{"formula": "zinc-blende SiGe", "sg": "F-43m", "case": "B on Si's site next to interstitial H, an ordered alloy", "xc": "HSE06", "remark": "B_Si–H_i(0) can rearrange into a lower defect", "net spin moment (charge 0) [μB]": 0}
{"formula": "Fe7Ge", "sg": "I4/mmm, #139", "xc": "r2SCAN", "nearest neighbours (Fe–Fe) [Å]": 2.49, "nearest neighbours (Fe–Ge) [Å]": 2.49}
{"formula": "IrNi", "sg": "Pmmn, #59", "xc": "r2SCAN", "energy of formation [eV/atom]": 0.0}
{"formula": "CoSr2PN", "sg": "P21/m, #11", "xc": "r2SCAN", "energy above hull [meV/atom]": 60, "cohesive energy [eV/atom]": 4.17, "density [g/cm³]": 4.40}